Calculated properties

We ran DD-RSH-CAM on O vacancy in Sn(SO3)2 in P21/c (site 4e at 0.27 0.16 0.21) and found that its (2+/1+) defect level above the top of the valence band is 1.93 eV, its (2+/1+) defect level below the bottom of the conduction band is 4.53 eV, its (1+/0) defect level above the top of the valence band is 3.28 eV, its (1+/0) defect level below the bottom of the conduction band is 3.18 eV, its (0/1-) defect level above the top of the valence band is 4.37 eV and its (0/1-) defect level below the bottom of the conduction band is 2.09 eV. We ran r²SCAN+U on tetragonal FeCoCdF6 in P42nm, no. 102 and found that its electric field gradient V_zz at Cd is 6.37 ×10²¹ V/m², its η of the EFG at Cd is 0.39, its electric field gradient V_zz at Co is -9.45 ×10²¹ V/m², its η of the EFG at Co is 0.07, its magnitude of the Co quadrupole coupling constant is 96.0 MHz and its highest nuclear quadrupole resonance frequency of cobalt is 20.6 MHz. We ran HSE06 + spin-orbit coupling on CdS0.3125Te0.6875/MgTe, coherently strained to (001)-oriented CdTe and found that its conduction band offset of MgTe with respect to CdS0.3125Te0.6875 is 1.377 eV, its valence band offset of CdS0.3125Te0.6875 with respect to MgTe is 0.508 eV, its theoretical energy gap of CdS0.3125Te0.6875 is 1.050 eV and its theoretical energy gap of MgTe is 2.935 eV. We ran r2SCAN meta-GGA on rhombohedral HfPbO3(0001) in R-3, no. 148 and found that its E_vac − E_VBM is 5.03 eV. When electron carriers in trigonal GaGeAsSe in P3m1, no. 156 is calculated with HSE06 + spin-orbit coupling, the maximum power factor divided by relaxation time at 300 K is 22 ×10¹⁰ W/(m K² s), the maximum power factor divided by relaxation time at 600 K is 62 ×10¹⁰ W/(m K² s) and the maximum power factor divided by relaxation time at 900 K is 100 ×10¹⁰ W/(m K² s). When orthorhombic TaScC(001) in Pmmn, no. 59 is calculated with RPBE, the DFT (RPBE) adsorption energy for H* is -0.74 eV. When Ba3CoSb2O9 in P-3m1 (at 300 K) is calculated with r²SCAN+U, the phonon frequency below which 50% of the heat is carried is 59 cm^-1 and the phonon frequency below which 90% of the heat is carried is 197 cm^-1. When tetragonal InIrY2 in P4/mmm, no. 123 is calculated with BEEF-vdW, the mean magnitude of the group velocity on the Fermi surface is 4.748 10⁵ m/s. As measured, ZnAs2 (P21/c) has a formation enthalpy of -7.6 kcal/mol (298 K). When orthorhombic ZnAs2 in Pna21, no. 33 is calculated with DFT (PBEsol), the E_f is -0.10 eV atom⁻¹. When type-II clathrate Ge (calculated at 600 K) is calculated with r2SCAN meta-GGA, the phononic part of the thermal conductivity is 12 W m⁻¹ K⁻¹, the lattice contribution to thermal conductivity in the isotopically pure limit is 13 W m⁻¹ K⁻¹, the κ_L at 100 nm grain size is 3.4 W m⁻¹ K⁻¹, the lattice thermal diffusivity α_L is 7.4 mm²/s, the constant-volume volumetric heat capacity ρc_v is 1.56 MJ/(m³ K) and the anharmonic phonon linewidth as a percentage of phonon frequency (weighted by heat capacity) is 0.93. When tetragonal AlZn6Ca in P4/mmm, no. 123 is calculated with r2SCAN meta-GGA, the bulk modulus K is 65 GPa. We ran r²SCAN+rVV10 on cubic Hg3MgS4(110) in P-43m, no. 215 (top layer Hg2S2, then MgHgS2, from the bulk band edges) and found that its surface EA is 5.49 eV. We ran r²SCAN+rVV10 on rhombohedral AlGaSb2 in R3m, no. 160 and found that its number of 4s electrons per gallium atom in filled states is 1.1, its occupied Ga 4s band center relative to the valence band maximum is -6.85 eV, its number of 4p electrons per gallium atom in filled states is 2.0, its number of 3p electrons per aluminum atom in filled states is 1.9, its number of 5s electrons per antimony atom in filled states is 1.4 and its occupied Sb 5s band center relative to the valence band maximum is -9.57 eV. When holes in CaTi(BO3)2 in R-3 is calculated with r²SCAN + spin-orbit coupling, the Seebeck coefficient at 900 K and a carrier concentration of 1e+18 cm⁻³ is 827 μV K⁻¹, the Seebeck coefficient at 900 K and a carrier concentration of 1e+19 cm⁻³ is 629 μV K⁻¹, the Seebeck coefficient at 900 K and a carrier concentration of 1e+20 cm⁻³ is 431 μV K⁻¹ and the Seebeck coefficient at 900 K and a carrier concentration of 1e+21 cm⁻³ is 234 μV K⁻¹. We ran r²SCAN with HSE06 band edges on a native oxygen interstitial (O_i) in monoclinic Cu2Sr4O7 in P21/c, no. 14 (assuming phase equilibrium with the bulk decomposition products) and found that its defect formation energy at the valence band maximum (q = +1) is 1.60 eV, its defect formation energy at the valence band maximum (q = 0) is 1.52 eV and its defect formation energy at the valence band maximum (q = -1) is 4.53 eV. When monoclinic Y6CSe3S2 in C2/m, no. 12 is calculated with r2SCAN meta-GGA, the abs. cross section per particle volume (small sphere in water, 400–700 nm) is 26 μm²/μm³ and the abs. cross section per particle volume (small sphere in water, 700–1350 nm) is 13 μm²/μm³.